With r²SCAN+rVV10, we obtain for monoclinic In2YGeTe4 (P2/m) a Vzz(Y) of -0.69 ×10²¹ V/m², an yttrium electric field gradient (EFG) asymmetry parameter of 0.22, a Vzz(Ge) of 2.78 ×10²¹ V/m², a germanium electric field gradient (EFG) asymmetry parameter of 0.47, a modulus of the germanium nuclear quadrupole coupling e²Qq/h of 13.2 MHz and a highest pure quadrupole resonance frequency of germanium of 2.15 MHz. Calculations on BaAgBSe3 (C2/m) with r²SCAN+rVV10 yield a Vzz(Ag) of -18.2 ×10²¹ V/m², a silver electric field gradient (EFG) asymmetry parameter of 0.24, a Vzz(Ba) of 4.76 ×10²¹ V/m², a barium electric field gradient (EFG) asymmetry parameter of 0.08, a modulus of the barium nuclear quadrupole coupling e²Qq/h of 27.2 MHz and a highest pure quadrupole resonance frequency of barium of 13.6 MHz. Calculations on triclinic barium molybdenum nitride (Ba2MoN3) (P-1) with r2SCAN yield a Vzz(Mo) of -9.72 ×10²¹ V/m², a molybdenum electric field gradient (EFG) asymmetry parameter of 0.37, a modulus of the molybdenum nuclear quadrupole coupling e²Qq/h of 5.17 MHz and a highest pure quadrupole resonance frequency of molybdenum of 1.51 MHz. With r²SCAN+U, we obtain for monoclinic CrMnLaCaO6 (Pc) a Vzz(Cr) of 0.161 ×10²¹ V/m², a chromium electric field gradient (EFG) asymmetry parameter of 0.51, a modulus of the chromium nuclear quadrupole coupling e²Qq/h of 0.583 MHz and a highest pure quadrupole resonance frequency of chromium of 0.304 MHz. With r2SCAN, we obtain for triclinic intermetallic Ag3ZnIn (P-1) a Vzz(In) of -2.21 ×10²¹ V/m², an indium electric field gradient (EFG) asymmetry parameter of 0.95, a modulus of the indium nuclear quadrupole coupling e²Qq/h of 41.3 MHz and a highest pure quadrupole resonance frequency of indium of 6.35 MHz. With r2SCAN, we obtain for Li2AgGeF8 (Cmmm) a Vzz(Li) of -0.051 ×10²¹ V/m², a lithium electric field gradient (EFG) asymmetry parameter of 0.02, a modulus of the lithium nuclear quadrupole coupling e²Qq/h of 0.049 MHz, a highest pure quadrupole resonance frequency of lithium of 0.025 MHz, a Vzz(Ag) of 12.1 ×10²¹ V/m² and a silver electric field gradient (EFG) asymmetry parameter of 0.37. With r²SCAN+rVV10, we obtain for orthorhombic potassium lead tin sulfide (K2PbSnS4) (Pmn2_1) a Vzz(K) of 1.40 ×10²¹ V/m², a potassium electric field gradient (EFG) asymmetry parameter of 0.13, a modulus of the potassium nuclear quadrupole coupling e²Qq/h of 2.04 MHz, a highest pure quadrupole resonance frequency of potassium of 1.02 MHz, a Vzz(Pb) of -36.1 ×10²¹ V/m² and a lead electric field gradient (EFG) asymmetry parameter of 0.48. Calculations on monoclinic GaY4Te2Se (P2/m) with r²SCAN+rVV10 yield a Vzz(Ga) of 0.93 ×10²¹ V/m², a gallium electric field gradient (EFG) asymmetry parameter of 0.85, a modulus of the gallium nuclear quadrupole coupling e²Qq/h of 3.84 MHz, a highest pure quadrupole resonance frequency of gallium of 2.14 MHz, a Vzz(Se) of -2.27 ×10²¹ V/m² and a selenium electric field gradient (EFG) asymmetry parameter of 0.34. Calculations on hexagonal titanium ruthenium arsenide (TiRuAs) (P-62m) with r2SCAN yield a Vzz(Ti) of -2.04 ×10²¹ V/m², a titanium electric field gradient (EFG) asymmetry parameter of 0.39, a modulus of the titanium nuclear quadrupole coupling e²Qq/h of 12.2 MHz, a highest pure quadrupole resonance frequency of titanium of 2.58 MHz, a Vzz(Ru) of -3.06 ×10²¹ V/m² and a ruthenium electric field gradient (EFG) asymmetry parameter of 0.76. Calculations on tetragonal intermetallic Ba2ScPt4Sn3 (P-4m2) with r2SCAN yield a Vzz(Ba) of 3.85 ×10²¹ V/m², a barium electric field gradient (EFG) asymmetry parameter of 0.92, a modulus of the barium nuclear quadrupole coupling e²Qq/h of 22.0 MHz, a highest pure quadrupole resonance frequency of barium of 12.4 MHz, a Vzz(Sc) of 3.83 ×10²¹ V/m² and a scandium electric field gradient (EFG) asymmetry parameter of 0.00. Calculations on monoclinic calcium zinc rhodium oxide (Ca2ZnRhO6) (P2_1/c) with r2SCAN yield a Vzz(Ca) of -2.10 ×10²¹ V/m², a calcium electric field gradient (EFG) asymmetry parameter of 0.25, a modulus of the calcium nuclear quadrupole coupling e²Qq/h of 2.07 MHz, a highest pure quadrupole resonance frequency of calcium of 0.442 MHz, a Vzz(Zn) of -1.65 ×10²¹ V/m² and a zinc electric field gradient (EFG) asymmetry parameter of 0.33. With r2SCAN, we obtain for Sr2Ni4ZnAs3 (P-4m2) a Vzz(Sr) of 0.80 ×10²¹ V/m², a strontium electric field gradient (EFG) asymmetry parameter of 0.21, a modulus of the strontium nuclear quadrupole coupling e²Qq/h of 5.92 MHz, a highest pure quadrupole resonance frequency of strontium of 0.983 MHz, a Vzz(Zn) of 2.22 ×10²¹ V/m² and a zinc electric field gradient (EFG) asymmetry parameter of 0.00. Calculations on trigonal cesium calcium cadmium iodide (Cs2CaCdI6) (P-3m1) with r²SCAN+rVV10 yield a Vzz(Cs) of 1.99 ×10²¹ V/m², a cesium electric field gradient (EFG) asymmetry parameter of 0.00, a modulus of the cesium nuclear quadrupole coupling e²Qq/h of 0.165 MHz, a highest pure quadrupole resonance frequency of cesium of 0.035 MHz, a Vzz(Ca) of -0.114 ×10²¹ V/m² and a calcium electric field gradient (EFG) asymmetry parameter of 0.00. With r2SCAN, we obtain for orthorhombic magnesium rhodium germanide (Mg2Rh5Ge) (Pbam) a Vzz(Mg) of 0.55 ×10²¹ V/m², a magnesium electric field gradient (EFG) asymmetry parameter of 0.72, a modulus of the magnesium nuclear quadrupole coupling e²Qq/h of 2.65 MHz, a highest pure quadrupole resonance frequency of magnesium of 0.733 MHz, a Vzz(Ge) of 3.89 ×10²¹ V/m² and a germanium electric field gradient (EFG) asymmetry parameter of 0.38. Calculations on CaTi2Sb2O (P4/mmm) with r2SCAN yield a Vzz(Ca) of 0.38 ×10²¹ V/m², a calcium electric field gradient (EFG) asymmetry parameter of 0.24, a modulus of the calcium nuclear quadrupole coupling e²Qq/h of 0.378 MHz, a highest pure quadrupole resonance frequency of calcium of 0.081 MHz, a Vzz(Ti) of 7.67 ×10²¹ V/m² and a titanium electric field gradient (EFG) asymmetry parameter of 0.17. With r2SCAN, we obtain for hexagonal intermetallic Ti2RhAuAl2 (P-6m2) a Vzz(Ti) of -3.62 ×10²¹ V/m², a titanium electric field gradient (EFG) asymmetry parameter of 0.02, a modulus of the titanium nuclear quadrupole coupling e²Qq/h of 21.6 MHz, a highest pure quadrupole resonance frequency of titanium of 4.64 MHz, a Vzz(Rh) of 7.51 ×10²¹ V/m² and a rhodium electric field gradient (EFG) asymmetry parameter of 0.04. With r²SCAN+rVV10, we obtain for β-antimony tribromide a Vzz(Sb) of -20.5 ×10²¹ V/m², an antimony electric field gradient (EFG) asymmetry parameter of 0.21, a modulus of the antimony nuclear quadrupole coupling e²Qq/h of 269 MHz and a highest pure quadrupole resonance frequency of antimony of 80.0 MHz. With r²SCAN+U, we obtain for monoclinic sodium uranium titanium oxide (NaUTiO5) (C2/c) a Vzz(Na) of -1.67 ×10²¹ V/m², a sodium electric field gradient (EFG) asymmetry parameter of 0.55, a modulus of the sodium nuclear quadrupole coupling e²Qq/h of 4.21 MHz, a highest pure quadrupole resonance frequency of sodium of 2.21 MHz, a Vzz(Ti) of 2.53 ×10²¹ V/m² and a titanium electric field gradient (EFG) asymmetry parameter of 0.61. Calculations on Sr3Ga2Sn4 (C2/m) with r2SCAN yield a Vzz(Ga) of 4.52 ×10²¹ V/m², a gallium electric field gradient (EFG) asymmetry parameter of 0.82, a modulus of the gallium nuclear quadrupole coupling e²Qq/h of 18.7 MHz and a highest pure quadrupole resonance frequency of gallium of 10.3 MHz. With r2SCAN, we obtain for rhombohedral intermetallic CaMgAu2 (R-3m) a Vzz(Ca) of -1.59 ×10²¹ V/m², a calcium electric field gradient (EFG) asymmetry parameter of 0.00, a modulus of the calcium nuclear quadrupole coupling e²Qq/h of 1.57 MHz, a highest pure quadrupole resonance frequency of calcium of 0.336 MHz, a Vzz(Mg) of 2.21 ×10²¹ V/m² and a magnesium electric field gradient (EFG) asymmetry parameter of 0.00. With r2SCAN, we obtain for Sr2Pd6GaSi (C2/m) a Vzz(Sr) of 1.09 ×10²¹ V/m², a strontium electric field gradient (EFG) asymmetry parameter of 0.28, a modulus of the strontium nuclear quadrupole coupling e²Qq/h of 8.05 MHz, a highest pure quadrupole resonance frequency of strontium of 1.33 MHz, a Vzz(Ga) of -13.8 ×10²¹ V/m² and a gallium electric field gradient (EFG) asymmetry parameter of 0.22. Calculations on Ba2Sn3 (Cmce) with r2SCAN yield a Vzz(Ba) of -1.06 ×10²¹ V/m², a barium electric field gradient (EFG) asymmetry parameter of 1, a modulus of the barium nuclear quadrupole coupling e²Qq/h of 6.05 MHz and a highest pure quadrupole resonance frequency of barium of 3.49 MHz. With r2SCAN, we obtain for tetragonal intermetallic La2YSn2 (P4/mbm) a Vzz(Sn) of 15.9 ×10²¹ V/m² and a tin electric field gradient (EFG) asymmetry parameter of 0.05. With r²SCAN+rVV10, we obtain for orthorhombic cobalt(II) selenide (Pmmn) a Vzz(Co) of -3.25 ×10²¹ V/m², a cobalt electric field gradient (EFG) asymmetry parameter of 0.24, a modulus of the cobalt nuclear quadrupole coupling e²Qq/h of 33.0 MHz, a highest pure quadrupole resonance frequency of cobalt of 7.02 MHz, a Vzz(Se) of -4.71 ×10²¹ V/m² and a selenium electric field gradient (EFG) asymmetry parameter of 0.67. Calculations on monoclinic intermetallic Sc2Co4Ga3 (C2/m) with r2SCAN yield a Vzz(Sc) of 1.70 ×10²¹ V/m², a scandium electric field gradient (EFG) asymmetry parameter of 0.06, a modulus of the scandium nuclear quadrupole coupling e²Qq/h of 9.06 MHz and a highest pure quadrupole resonance frequency of scandium of 1.94 MHz. With r²SCAN+rVV10, we obtain for tetragonal intermetallic La2GaBi4 (P-4m2) a Vzz(La) of -2.68 ×10²¹ V/m², a lanthanum electric field gradient (EFG) asymmetry parameter of 0.33, a modulus of the lanthanum nuclear quadrupole coupling e²Qq/h of 13.4 MHz, a highest pure quadrupole resonance frequency of lanthanum of 2.83 MHz, a Vzz(Ga) of -1.32 ×10²¹ V/m² and a gallium electric field gradient (EFG) asymmetry parameter of 0.00. With r²SCAN+rVV10, we obtain for monoclinic rubidium cerium actinium sulfide (Rb3CeAc2S6) (C2/m) a Vzz(Ac) of 16.4 ×10²¹ V/m² and an actinium electric field gradient (EFG) asymmetry parameter of 0.01. Calculations on NaLiFe2Si4O12 (C2) with r²SCAN+U yield a Vzz(Na) of 1.46 ×10²¹ V/m², a sodium electric field gradient (EFG) asymmetry parameter of 0.12, a modulus of the sodium nuclear quadrupole coupling e²Qq/h of 3.67 MHz, a highest pure quadrupole resonance frequency of sodium of 1.84 MHz, a Vzz(Li) of -0.069 ×10²¹ V/m² and a lithium electric field gradient (EFG) asymmetry parameter of 0.09. With r²SCAN+U, we obtain for TiTaV2O6 (P1) a Vzz(Ti) of 5.91 ×10²¹ V/m², a titanium electric field gradient (EFG) asymmetry parameter of 0.15, a modulus of the titanium nuclear quadrupole coupling e²Qq/h of 35.3 MHz, a highest pure quadrupole resonance frequency of titanium of 7.54 MHz, a Vzz(Ta) of 9.31 ×10²¹ V/m² and a tantalum electric field gradient (EFG) asymmetry parameter of 0.28. Calculations on orthorhombic intermetallic Ta6NbPd (Cmmm) with r2SCAN yield a Vzz(Nb) of 10.8 ×10²¹ V/m², a niobium electric field gradient (EFG) asymmetry parameter of 0.04, a modulus of the niobium nuclear quadrupole coupling e²Qq/h of 83.9 MHz, a highest pure quadrupole resonance frequency of niobium of 14.0 MHz, a Vzz(Pd) of -2.52 ×10²¹ V/m² and a palladium electric field gradient (EFG) asymmetry parameter of 0.50. With r2SCAN, we obtain for tetragonal intermetallic CaZn4 (I4/mmm) a Vzz(Ca) of 1.02 ×10²¹ V/m², a calcium electric field gradient (EFG) asymmetry parameter of 0.00, a modulus of the calcium nuclear quadrupole coupling e²Qq/h of 1.01 MHz and a highest pure quadrupole resonance frequency of calcium of 0.216 MHz. With r2SCAN, we obtain for hexagonal Sc3SbN2 (P6_3/mmc) a Vzz(Sb) of -28.1 ×10²¹ V/m², an antimony electric field gradient (EFG) asymmetry parameter of 0.00, a modulus of the antimony nuclear quadrupole coupling e²Qq/h of 369 MHz, a highest pure quadrupole resonance frequency of antimony of 111 MHz, a Vzz(N) of 0.27 ×10²¹ V/m² and a nitrogen electric field gradient (EFG) asymmetry parameter of 0.00.